1. calcium aluminum silicide (Ca₃Al₂Si₂) (Immm, No. 71), hole transport: r2SCAN with spin–orbit coupling (remark: The undoped crystal's own electrons and holes change the coefficient by 10 μV/K or more up to 10²¹ per cm³ at 300 K, up to 10²¹ at 600 K and up to 10²¹ at 900 K, and the second set's often at heavier doping and lower temperature too. Those values, of which some even have their sign reversed, hang on the overlap, and on giving electrons and holes the same relaxation time. r2SCAN can close a real gap. HSE06 gives these bands no gap) Seebeck coefficient at 900 K and a carrier concentration of 1e+18 cm⁻³ -4 μV/K, Seebeck coefficient at 900 K and a carrier concentration of 1e+19 cm⁻³ -4 μV/K, Seebeck coefficient at 900 K and a carrier concentration of 1e+20 cm⁻³ -5 μV/K, Seebeck coefficient at 900 K and a carrier concentration of 1e+21 cm⁻³ -8 μV/K
2. SnTeSe4 (C2/m), electrons: r2SCAN with spin–orbit coupling (remark: The undoped crystal's own electrons and holes change the coefficient by 10 μV/K or more up to 10¹⁸ per cm³ at 300 K, up to 10¹⁹ at 600 K and up to 10²⁰ at 900 K, and the second set's often at heavier doping and lower temperature too. Those values hang on the gap, and on giving electrons and holes the same relaxation time. r2SCAN usually makes a gap too narrow. HSE06 gives these bands a gap of 0.47 eV) Seebeck coefficient at 900 K and a carrier concentration of 1e+18 cm⁻³ -43 μV/K, Seebeck coefficient at 900 K and a carrier concentration of 1e+19 cm⁻³ -78 μV/K, Seebeck coefficient at 900 K and a carrier concentration of 1e+20 cm⁻³ -196 μV/K, Seebeck coefficient at 900 K and a carrier concentration of 1e+21 cm⁻³ -88 μV/K
3. yttrium bismuth oxide (YBiO₃) (Pnma, No. 62), conduction electrons: HSE06 with spin–orbit coupling Seebeck coefficient at 900 K and a carrier concentration of 1e+18 cm⁻³ -778 μV/K, Seebeck coefficient at 900 K and a carrier concentration of 1e+19 cm⁻³ -580 μV/K, Seebeck coefficient at 900 K and a carrier concentration of 1e+20 cm⁻³ -382 μV/K, Seebeck coefficient at 900 K and a carrier concentration of 1e+21 cm⁻³ -184 μV/K
4. ordered Hg₀.₅Cd₀.₅Te (P3m1, No. 156), conduction electrons: r2SCAN with spin–orbit coupling (remark: The undoped crystal's own electrons and holes change the coefficient by 10 μV/K or more up to 10¹⁸ per cm³ at 600 K and up to 10¹⁹ at 900 K, and the second set's often at heavier doping and lower temperature too. Those values hang on the gap, and on giving electrons and holes the same relaxation time. r2SCAN usually makes a gap too narrow. HSE06 gives these bands a gap of 0.34 eV) Seebeck coefficient at 900 K and a carrier concentration of 1e+18 cm⁻³ -87 μV/K, Seebeck coefficient at 900 K and a carrier concentration of 1e+19 cm⁻³ -102 μV/K
5. BaZn(CO₃)₂ (R3̄, No. 148), conduction electrons: r2SCAN with spin–orbit coupling Seebeck coefficient at 900 K and a carrier concentration of 1e+18 cm⁻³ -616 μV/K, Seebeck coefficient at 900 K and a carrier concentration of 1e+19 cm⁻³ -419 μV/K, Seebeck coefficient at 900 K and a carrier concentration of 1e+20 cm⁻³ -227 μV/K, Seebeck coefficient at 900 K and a carrier concentration of 1e+21 cm⁻³ -78 μV/K
6. Zn3N2 (Ia-3), electrons: r2SCAN with spin–orbit coupling (remark: The undoped crystal's own electrons and holes change the coefficient by 10 μV/K or more up to 10¹⁸ per cm³ at 600 K and up to 10¹⁹ at 900 K, and the second set's often at heavier doping and lower temperature too. Those values hang on the gap, and on giving electrons and holes the same relaxation time. r2SCAN usually makes a gap too narrow. HSE06 gives these bands a gap of 0.93 eV) Seebeck coefficient at 900 K and a carrier concentration of 1e+18 cm⁻³ -78 μV/K, Seebeck coefficient at 900 K and a carrier concentration of 1e+19 cm⁻³ -94 μV/K
7. yttrium tin selenide (Y₂SnSe₄) (C2/m, No. 12), hole transport: r2SCAN with spin–orbit coupling (remark: The undoped crystal's own electrons and holes change the coefficient by 10 μV/K or more up to 10¹⁸ per cm³ at 900 K, and the second set's often at heavier doping and lower temperature too. Those values hang on the gap, and on giving electrons and holes the same relaxation time. r2SCAN usually makes a gap too narrow. HSE06 gives these bands a gap of 1.20 eV) Seebeck coefficient at 900 K and a carrier concentration of 1e+18 cm⁻³ 418 μV/K, Seebeck coefficient at 900 K and a carrier concentration of 1e+19 cm⁻³ 389 μV/K, Seebeck coefficient at 900 K and a carrier concentration of 1e+20 cm⁻³ 205 μV/K, Seebeck coefficient at 900 K and a carrier concentration of 1e+21 cm⁻³ 76 μV/K
8. TiGeO₄ (Cmmm, No. 65), conduction electrons: r2SCAN with spin–orbit coupling Seebeck coefficient at 900 K and a carrier concentration of 1e+18 cm⁻³ -612 μV/K, Seebeck coefficient at 900 K and a carrier concentration of 1e+19 cm⁻³ -414 μV/K, Seebeck coefficient at 900 K and a carrier concentration of 1e+20 cm⁻³ -228 μV/K, Seebeck coefficient at 900 K and a carrier concentration of 1e+21 cm⁻³ -103 μV/K
9. γ-MoC (P6̄m2, No. 187), conduction electrons: r2SCAN with spin–orbit coupling (remark: The undoped crystal's own electrons and holes change the coefficient by 10 μV/K or more up to 10²¹ per cm³ at 300 K, up to 10²¹ at 600 K and up to 10²¹ at 900 K, and the second set's often at heavier doping and lower temperature too. Those values, of which some even have their sign reversed, hang on the overlap, and on giving electrons and holes the same relaxation time. r2SCAN can close a real gap. HSE06 gives these bands no gap) Seebeck coefficient at 900 K and a carrier concentration of 1e+18 cm⁻³ 17 μV/K, Seebeck coefficient at 900 K and a carrier concentration of 1e+19 cm⁻³ 17 μV/K, Seebeck coefficient at 900 K and a carrier concentration of 1e+20 cm⁻³ 17 μV/K, Seebeck coefficient at 900 K and a carrier concentration of 1e+21 cm⁻³ 16 μV/K
10. minyulite (KAl₂(PO₄)₂F·4H₂O), conduction electrons: r2SCAN with spin–orbit coupling Seebeck coefficient at 900 K and a carrier concentration of 1e+18 cm⁻³ -561 μV/K, Seebeck coefficient at 900 K and a carrier concentration of 1e+19 cm⁻³ -364 μV/K, Seebeck coefficient at 900 K and a carrier concentration of 1e+20 cm⁻³ -178 μV/K
11. Y₂Ag₂TeSe₃ (Cm, No. 8), hole transport: HSE06 with spin–orbit coupling Seebeck coefficient at 900 K and a carrier concentration of 1e+18 cm⁻³ 546 μV/K, Seebeck coefficient at 900 K and a carrier concentration of 1e+19 cm⁻³ 351 μV/K, Seebeck coefficient at 900 K and a carrier concentration of 1e+20 cm⁻³ 177 μV/K, Seebeck coefficient at 900 K and a carrier concentration of 1e+21 cm⁻³ 100 μV/K
12. Ge4Te3Se (R3m), holes: r2SCAN with spin–orbit coupling (remark: The undoped crystal's own electrons and holes change the coefficient by 10 μV/K or more up to 10¹⁹ per cm³ at 600 K and up to 10²⁰ at 900 K, and the second set's often at heavier doping and lower temperature too. Those values hang on the gap, and on giving electrons and holes the same relaxation time. r2SCAN usually makes a gap too narrow. HSE06 gives these bands a gap of 0.42 eV) Seebeck coefficient at 900 K and a carrier concentration of 1e+18 cm⁻³ 123 μV/K, Seebeck coefficient at 900 K and a carrier concentration of 1e+19 cm⁻³ 190 μV/K, Seebeck coefficient at 900 K and a carrier concentration of 1e+20 cm⁻³ 250 μV/K, Seebeck coefficient at 900 K and a carrier concentration of 1e+21 cm⁻³ 90 μV/K
13. BeGeAs₂ (I4̄2d, No. 122), conduction electrons: r2SCAN with spin–orbit coupling (remark: The undoped crystal's own electrons and holes change the coefficient by 10 μV/K or more up to 10¹⁸ per cm³ at 900 K, and the second set's often at heavier doping and lower temperature too. Those values hang on the gap, and on giving electrons and holes the same relaxation time. r2SCAN usually makes a gap too narrow. HSE06 gives these bands a gap of 1.19 eV) Seebeck coefficient at 900 K and a carrier concentration of 1e+18 cm⁻³ -452 μV/K, Seebeck coefficient at 900 K and a carrier concentration of 1e+19 cm⁻³ -408 μV/K, Seebeck coefficient at 900 K and a carrier concentration of 1e+20 cm⁻³ -232 μV/K, Seebeck coefficient at 900 K and a carrier concentration of 1e+21 cm⁻³ -127 μV/K
14. Sr₂NBr (R3̄m, No. 166), hole transport: r2SCAN with spin–orbit coupling (remark: The holes are so heavy that they may hop rather than move in bands, which the calculation assumes) Seebeck coefficient at 900 K and a carrier concentration of 1e+18 cm⁻³ 956 μV/K, Seebeck coefficient at 900 K and a carrier concentration of 1e+19 cm⁻³ 758 μV/K, Seebeck coefficient at 900 K and a carrier concentration of 1e+20 cm⁻³ 559 μV/K, Seebeck coefficient at 900 K and a carrier concentration of 1e+21 cm⁻³ 360 μV/K
15. strontium rhodium germanide (SrRh₂Ge₂) (I4/mmm, No. 139), conduction electrons: r2SCAN with spin–orbit coupling (remark: The undoped crystal's own electrons and holes change the coefficient by 10 μV/K or more up to 10²¹ per cm³ at 300 K, up to 10²¹ at 600 K and up to 10²¹ at 900 K, and the second set's often at heavier doping and lower temperature too. Those values hang on the overlap, and on giving electrons and holes the same relaxation time) Seebeck coefficient at 900 K and a carrier concentration of 1e+18 cm⁻³ -2 μV/K, Seebeck coefficient at 900 K and a carrier concentration of 1e+19 cm⁻³ -2 μV/K, Seebeck coefficient at 900 K and a carrier concentration of 1e+20 cm⁻³ -2 μV/K, Seebeck coefficient at 900 K and a carrier concentration of 1e+21 cm⁻³ -1 μV/K
16. RhNb₃(PO₄)₆ (R3, No. 146), hole transport: HSE06 with spin–orbit coupling (remark: The holes are so heavy that they may hop rather than move in bands, which the calculation assumes) Seebeck coefficient at 900 K and a carrier concentration of 1e+18 cm⁻³ 802 μV/K, Seebeck coefficient at 900 K and a carrier concentration of 1e+19 cm⁻³ 604 μV/K, Seebeck coefficient at 900 K and a carrier concentration of 1e+20 cm⁻³ 406 μV/K
17. Cs₂SiF₆ (Fm3̄m, No. 225), conduction electrons: r2SCAN with spin–orbit coupling Seebeck coefficient at 900 K and a carrier concentration of 1e+18 cm⁻³ -554 μV/K, Seebeck coefficient at 900 K and a carrier concentration of 1e+19 cm⁻³ -357 μV/K, Seebeck coefficient at 900 K and a carrier concentration of 1e+20 cm⁻³ -172 μV/K
18. cesium lithium scandium chloride (Cs₂LiScCl₆) (R3̄m, No. 166), hole transport: HSE06 with spin–orbit coupling Seebeck coefficient at 900 K and a carrier concentration of 1e+18 cm⁻³ 856 μV/K, Seebeck coefficient at 900 K and a carrier concentration of 1e+19 cm⁻³ 657 μV/K, Seebeck coefficient at 900 K and a carrier concentration of 1e+20 cm⁻³ 460 μV/K, Seebeck coefficient at 900 K and a carrier concentration of 1e+21 cm⁻³ 267 μV/K
19. rock-salt SrPo, conduction electrons: HSE06 with spin–orbit coupling Seebeck coefficient at 900 K and a carrier concentration of 1e+18 cm⁻³ -618 μV/K, Seebeck coefficient at 900 K and a carrier concentration of 1e+19 cm⁻³ -420 μV/K, Seebeck coefficient at 900 K and a carrier concentration of 1e+20 cm⁻³ -229 μV/K, Seebeck coefficient at 900 K and a carrier concentration of 1e+21 cm⁻³ -80 μV/K
20. rhombohedral Bi2Se3 (R-3m), electrons: HSE06 with spin–orbit coupling Seebeck coefficient at 900 K and a carrier concentration of 1e+19 cm⁻³ -129 μV/K, Seebeck coefficient at 900 K and a carrier concentration of 1e+20 cm⁻³ -107 μV/K
21. podlesnoite (BaCa₂(CO₃)₂F₂), hole transport: HSE06 with spin–orbit coupling Seebeck coefficient at 900 K and a carrier concentration of 1e+18 cm⁻³ 817 μV/K, Seebeck coefficient at 900 K and a carrier concentration of 1e+19 cm⁻³ 619 μV/K, Seebeck coefficient at 900 K and a carrier concentration of 1e+20 cm⁻³ 421 μV/K, Seebeck coefficient at 900 K and a carrier concentration of 1e+21 cm⁻³ 222 μV/K
22. weberite-type Y₃TaO₇ (C222₁, No. 20), hole transport: r2SCAN with spin–orbit coupling Seebeck coefficient at 900 K and a carrier concentration of 1e+18 cm⁻³ 760 μV/K, Seebeck coefficient at 900 K and a carrier concentration of 1e+19 cm⁻³ 562 μV/K, Seebeck coefficient at 900 K and a carrier concentration of 1e+20 cm⁻³ 365 μV/K, Seebeck coefficient at 900 K and a carrier concentration of 1e+21 cm⁻³ 181 μV/K
23. silver magnesium aluminum fluoride (AgMgAlF₆) (P3̄1c, No. 163), conduction electrons: r2SCAN with spin–orbit coupling Seebeck coefficient at 900 K and a carrier concentration of 1e+18 cm⁻³ -571 μV/K, Seebeck coefficient at 900 K and a carrier concentration of 1e+19 cm⁻³ -374 μV/K, Seebeck coefficient at 900 K and a carrier concentration of 1e+20 cm⁻³ -189 μV/K
24. magnesium zinc oxide (Mg₂ZnO₃) (Cmc2₁, No. 36), hole transport: r2SCAN with spin–orbit coupling Seebeck coefficient at 900 K and a carrier concentration of 1e+18 cm⁻³ 893 μV/K, Seebeck coefficient at 900 K and a carrier concentration of 1e+19 cm⁻³ 695 μV/K, Seebeck coefficient at 900 K and a carrier concentration of 1e+20 cm⁻³ 497 μV/K, Seebeck coefficient at 900 K and a carrier concentration of 1e+21 cm⁻³ 302 μV/K